With DFT-PBEsol, we obtain for Cd4HgS4Te (Imm2) a lowest zone-center optical phonon frequency (negative if imaginary) of 27.39 cm-1.

With HSE06+D3(BJ), we obtain for monoclinic SnPt2Se6 (C2/m) (ε_[010] = +0.5%, uniaxial) a calculated band gap Eg of 0.95 eV.

Calculations on rhombohedral NaAg2PuBr6 (R-3) with r²SCAN+rVV10 shifted to the HSE06 gap yield a static index of refraction (electronic only) of 1.86, a clamped-ion dielectric permittivity ε(∞) of 3.45, a RI at 589 nm of 1.89, a static electronic birefringence of 0.021, a birefringence (λ = 589 nm) of 0.025 and a Vd of 35.

Calculations on Mg2NiPt (Cmmm) with DFT (r2SCAN) yield an imaginary part of the interband dielectric function at 3 eV of 8.2 and an imaginary part of the interband dielectric function at 5 eV of 4.8.

Calculations on orthorhombic TiSO (P2_12_12) with hybrid DFT (HSE06) yield a calculated Eg (direct) of 1.273 eV.

Calculations on orthorhombic SrSn2Se3 (Immm) with HSE03 yield a calculated band gap Eg of 0.86 eV.

Calculations on γ′-GaSe (R-3m) with r²SCAN + spin-orbit coupling yield an a-axis electrical conductivity per relaxation time σ/τ of the undoped material at 900 K of 0.0014 ×10¹⁸ per Ω m s and an intrinsic c-axis conductivity normalised by the relaxation time τ at 900 K of 0.0025 ×10¹⁸ per Ω m s.

With DFT (r2SCAN), we obtain for the (0 1 0) orthorhombic Hf2AlSi2 surface (Immm) a γ_surf of 1.51 J/m2.